Calculated properties

formula; space group; method; cell parameter a [Å]; length of lattice vector b [Å]; unit cell dimension c [Å]; theoretical density [g/cm^3]; average nearest-neighbor distance [Å]; average bond length from Al to its 4 closest atoms [Å]
ScAlN2; Pmc21; GGA-PBEsol; 3.397; 6.101; 4.517; 3.546; 1.937; 1.940